DFT (r2SCAN) gives rhombohedral Fe3CoSi4 (#146) a magnetic moment per formula unit of 3.2 μB.
r2SCAN+rVV10 predicts that triclinic TaV2S6 (#2) has a net magnetic moment per f.u. of 2.9 μ_B.
r2SCAN+rVV10 predicts that monoclinic InAlTe3 (#9) has a total spin moment per formula unit of 0.00 μB.
r2SCAN+U gives rhombohedral Fe3MoO6 (#146) a magnetic moment per formula unit of 2.0 μB.
r2SCAN+rVV10 gives hexagonal Pt2InSb (#187) a total magnetic moment of 0.00 μB/formula unit.
DFT (r2SCAN) gives orthorhombic CrHf2N4 (#55) a total magnetic moment of 2.00 μB per formula unit.
hybrid DFT (HSE06) predicts that YGaN2 (Pmc21) has a total magnetic moment of 0.00 μB/formula unit.
r2SCAN+rVV10 gives Ni6InTe2 (I-4m2) a magnetic moment of 0.00 μB per formula unit.
r2SCAN+U gives CaCu3Ga2Sb2O12 (Pn-3) a total spin moment of 3.0 μB per formula unit.
DFT (r2SCAN) predicts that orthorhombic ScZr2Sn (#63) has a total spin moment of 0.00 μB per formula unit.
r2SCAN+rVV10 gives trigonal NaAuSc2O4 (#164) a net magnetic moment of 0.00 μB per formula unit.
DFT (r2SCAN) gives rhombohedral Rb4HgNi3F12 (#166) (remark: another spin order may be lower) a magnetic moment of 6.0 μB/formula unit.
DFT (r2SCAN) gives trigonal Ca3Ga3SbSi2O14 (#150) a net moment per formula unit of 0.00 μB.
DFT-PBEsol gives cubic Ni2TiAl (#225) a magnetic moment of 0.00 μB per formula unit.
DFT (r2SCAN) gives hexagonal LiEuSb (#187) a total spin moment per formula unit of 7.00 μB.
DFT (r2SCAN) predicts that cubic Li3AuO (#221) has a magnetic moment per formula unit of 0.00 μB.